Computed values

Q: What does r²SCAN+U+rVV10 give for SrMn3Br8 in R-3m?
A: The electric field gradient Vzz at Sr is 2.43 ×10²¹ V/m², the ηQ(Sr) is 0.00, the Sr quadrupolar coupling constant CQ (absolute value) is 17.9 MHz, the highest ν_NQR(Sr) is 2.98 MHz, the electric field gradient Vzz at Mn is 1.41 ×10²¹ V/m² and the ηQ(Mn) is 0.85.

Task: estimate the DFT-r2SCAN result for Ba1 F8 Hg1 Pb2 in Pmmm.
Answer: electric field gradient Vzz at Ba -2.98 ×10²¹ V/m², ηQ(Ba) 0.64, Ba quadrupolar coupling constant CQ (absolute value) 17.0 MHz, highest ν_NQR(Ba) 9.05 MHz and electric field gradient Vzz at Pb -3.59 ×10²¹ V/m²

Q: What does r²SCAN+U give for O4 U1 Y1 in R-3m?
A: The electric field gradient Vzz at Y is -2.71 ×10²¹ V/m² and the ηQ(Y) is 0.54.

Q: What does DFT-r2SCAN give for Sc4InN2S in P-6m2?
A: The electric field gradient Vzz at In is -28.2 ×10²¹ V/m², the ηQ(In) is 0.00, the In quadrupolar coupling constant CQ (absolute value) is 526 MHz, the highest ν_NQR(In) is 87.7 MHz, the electric field gradient Vzz at N is 0.16 ×10²¹ V/m² and the ηQ(N) is 0.00.